Calculated properties

r²SCAN run on Ba3Zn2In3 (space group Cmcm) finished: abs. cross section per particle volume (small sphere in water, 400–700 nm) = 17 μm²/μm³, abs. cross section per particle volume (small sphere in water, 700–1350 nm) = 6.7 μm²/μm³